DFT results

formula; space group; method; result
Fe3PdP2; Pmc21, no. 26; DFT (r2SCAN); "elastic tensor component C11 301 GPa; elastic tensor component C12 121 GPa; elastic tensor component C13 116 GPa; elastic tensor component C22 334 GPa; elastic tensor component C23 133 GPa; elastic tensor component C33 267 GPa"
MgAu5Zn4; P4/mmm; DFT (r2SCAN); "elastic tensor component C11 136 GPa; elastic tensor component C12 119 GPa; elastic tensor component C13 118 GPa; elastic tensor component C33 135 GPa; elastic tensor component C44 54.4 GPa; elastic tensor component C66 55.0 GPa"
Mg4Ag3Ge; R-3m, no. 166; DFT (r2SCAN); "elastic tensor component C11 113 GPa; elastic tensor component C12 53.1 GPa; elastic tensor component C13 38.3 GPa; elastic tensor component C33 117 GPa; elastic tensor component C44 22.7 GPa; elastic tensor component C14 -16.6 GPa"
K2NaGaAs2; Ibam; r2SCAN+rVV10; "elastic tensor component C11 42.3 GPa; elastic tensor component C12 17.4 GPa; elastic tensor component C13 10.5 GPa; elastic tensor component C22 44.0 GPa; elastic tensor component C23 16.9 GPa; elastic tensor component C33 58.1 GPa"